First-principles data

DFT (r2SCAN) gives SrCu₄Au₈ in I4/mmm an energy above the hull (EAH) of 5 meV atom⁻¹, an E_coh of 3.69 eV atom⁻¹, a N(EF) of 0.25 per eV per atom, an unrenormalized Sommerfeld coefficient γ0 of 7.5 mJ/(mol K²), a mass per unit volume of 14.4 g/cm3 and a SOC-corrected formation energy of -0.248 eV atom⁻¹.

DFT (r2SCAN) predicts that YCoSn₂ in Cmcm has an energy above the hull (EAH) of 77 meV atom⁻¹, an E_coh of 4.24 eV atom⁻¹, a N(EF) of 0.40 per eV per atom, an unrenormalized Sommerfeld coefficient γ0 of 3.80 mJ/(mol K²), a mass per unit volume of 7.72 g/cm3 and a SOC-corrected formation energy of -0.402 eV atom⁻¹.

DFT (r2SCAN) predicts that V₃Ru₇ in Immm has an energy above the hull (EAH) of 110 meV atom⁻¹, an E_coh of 5.93 eV atom⁻¹, a N(EF) of 0.85 per eV per atom, an unrenormalized Sommerfeld coefficient γ0 of 20.1 mJ/(mol K²) and a mass per unit volume of 10.62 g/cm3.

DFT (r2SCAN) predicts that V4SiAs2 in I4/mcm has an energy above the hull (EAH) of 45 meV atom⁻¹, an E_coh of 4.75 eV atom⁻¹, a N(EF) of 0.60 per eV per atom, an unrenormalized Sommerfeld coefficient γ0 of 9.87 mJ/(mol K²) and a mass per unit volume of 6.15 g/cm3.

DFT (r2SCAN) gives ScZr2Au in Immm an energy above the hull (EAH) of 110 meV atom⁻¹, an E_coh of 5.05 eV atom⁻¹, a N(EF) of 0.63 per eV per atom, an unrenormalized Sommerfeld coefficient γ0 of 5.96 mJ/(mol K²), a mass per unit volume of 8.38 g/cm3 and a SOC-corrected formation energy of -0.369 eV atom⁻¹.

DFT (r2SCAN) predicts that La5YN4 in C2/m has an energy above the hull (EAH) of 65 meV atom⁻¹, an E_coh of 5.55 eV atom⁻¹, a N(EF) of 0.44 per eV per atom, an unrenormalized Sommerfeld coefficient γ0 of 10.3 mJ/(mol K²) and a mass per unit volume of 6.42 g/cm3.

DFT (r2SCAN) gives Sc₆Pt₂O in P2₁/c an energy above the hull (EAH) of 38 meV atom⁻¹, an E_coh of 5.66 eV atom⁻¹, a N(EF) of 0.29 per eV per atom, an unrenormalized Sommerfeld coefficient γ0 of 6.21 mJ/(mol K²), a mass per unit volume of 6.74 g/cm3 and a SOC-corrected formation energy of -1.392 eV atom⁻¹.

DFT (r2SCAN) gives Ce₆Pa₄O₁₉ in Cm an energy above the hull (EAH) of 32 meV atom⁻¹, an E_coh of 7.45 eV atom⁻¹, a N(EF) of 0.55 per eV per atom, an unrenormalized Sommerfeld coefficient γ0 of 37.4 mJ/(mol K²), a mass per unit volume of 8.21 g/cm3 and a SOC-corrected formation energy of -3.895 eV atom⁻¹.